Computed values

HSE06 run on lithium scandium tungstate (C2/c) finished: calculated least direct gap = 4.97 eV, calculated band gap with spin-orbit coupling = 4.89 eV, calculated least direct gap with spin-orbit coupling = 4.95 eV